Computed values

With PBEsol+DMFT, we obtain for BaTiSe3 (space group P4mm) a maximum PM-phase persistent d-shell moment of 0.010 μB, a largest instantaneous d-shell magnetic moment of 1.497 μB and a mass enhancement m*/m of 1.051.
Calculations on orthorhombic Co2S (space group Cmcm) (at 6 GPa) with PBEsol+DMFT yield a maximum PM-phase persistent d-shell moment of 0.280 μB, a largest instantaneous d-shell magnetic moment of 1.486 μB and a mass enhancement m*/m of 1.591.